Calculated properties

Calculations on an Al-site vacancy (VAl) in non-crystalline AlN (at the VBM, averaged over sites, with fcc aluminum as the elemental reference) with r²SCAN (remark: the same calculation in HSE06 failed its lab check in oxides; a learned potential made the glass) yield a formation energy (charge -1) of 6.79 eV, a formation energy (charge -2) of 7.66 eV and a formation energy (charge -3) of 8.88 eV.
With r²SCAN, we obtain for Y on the Hf site (YHf) in non-crystalline HfO<sub>2</sub> (site-averaged, E<sub>F</sub> at VBM, referenced to hcp Y and hcp Hf) (remark: the same calculation in HSE06 failed its lab check; a learned potential made the glass) a formation energy (charge 0) of 2.22 eV and a formation energy (charge -1) of 2.49 eV.
Calculations on F on the O site (FO) in non-crystalline InGaZnO<sub>4</sub> (averaged over sites, E<sub>F</sub> = E<sub>VBM</sub>, relative to F<sub>2</sub> and O<sub>2</sub> molecules) with HSE06 (remark: this method failed its lab check; a learned potential made the glass; only 2 of 6 sites gave a value; the carrier often lies away from the defect) yield a formation energy (charge -1) of 3.10 eV.
With r²SCAN, we obtain for interstitial F in amorphous Al3O3N (mean over sites, Fermi level at the valence band's top, against F2 molecules) (remark: the same calculation in HSE06 failed its lab check in oxides; a learned potential made the glass) a formation energy (charge 0) of -2.30 eV and a formation energy (charge -1) of -1.49 eV.